DFT results

| crystal | symmetry | functional | result | experiment |
|---|---|---|---|---|
| scheelite-type neodymium(III) arsenate | - | DFT (r2SCAN) | shear modulus 64.3 GPa; Young's modulus 169 GPa; Poisson ratio 0.31; density 6.16 g/cm³; hydrostatic bulk modulus 148 GPa; universal anisotropy index 0.50 | - |
| orthorhombic LiRhGeO4 | #74 | DFT (r2SCAN) | shear modulus 82.0 GPa; Young's modulus 208 GPa; Poisson ratio 0.27; density 5.63 g/cm³; hydrostatic bulk modulus 147 GPa; universal anisotropy index 0.41 | LiRhGeO4 (spinel): density = 5.55 g/cm³ (X-ray density) |
| orthorhombic indium monosulfide | #58 | DFT (r2SCAN) | shear modulus 19.5 GPa; Young's modulus 47.2 GPa; Poisson ratio 0.21; density 4.91 g/cm³; hydrostatic bulk modulus 19.8 GPa; universal anisotropy index 3.7 | density = 5.18 g/cm³ |
| Fe3GaSi2 | P-3m1 | DFT (r2SCAN) | shear modulus 142 GPa; Young's modulus 359 GPa | - |
| tetragonal WCrAl2 | #99 | DFT (r2SCAN) | shear modulus 118 GPa; Young's modulus 293 GPa; Poisson ratio 0.24; density 8.52 g/cm³; hydrostatic bulk modulus 184 GPa; universal anisotropy index 0.50 | - |
| MgCo6AsP3 | P-6m2 | DFT (r2SCAN) | shear modulus 91.2 GPa; Young's modulus 237 GPa; Poisson ratio 0.30; density 7.10 g/cm³; hydrostatic bulk modulus 196 GPa; universal anisotropy index 0.12 | - |
| monoclinic Ca2RhGe2 | #12 | DFT (r2SCAN) | shear modulus 43.1 GPa; Young's modulus 107 GPa; Poisson ratio 0.24; density 5.07 g/cm³; hydrostatic bulk modulus 66.4 GPa; universal anisotropy index 0.36 | - |
| Ni8C | C2/m | DFT-PBEsol | shear modulus 67 GPa; Young's modulus 184 GPa | - |
| monoclinic Na3Cu2FeO6 | #12 | r2SCAN+U | shear modulus 80 GPa; Young's modulus 197 GPa | - |
| 2H-silicon carbide | - | DFT (r2SCAN) | shear modulus 201 GPa; Young's modulus 466 GPa | SiC (hexagonal (α)): shear modulus = 192 GPa (ceramic, 293 K, high purity, hot-pressed powder); SiC (phase not stated): Young's modulus = 410 GPa (ceramic, 293 K) |
| hexagonal Hf2Ta2C2AsP | #187 | DFT-PBEsol | shear modulus 149 GPa; Young's modulus 364 GPa | - |
| Y12Co6Cu | Im-3 | DFT (r2SCAN) | shear modulus 25 GPa; Young's modulus 64 GPa | - |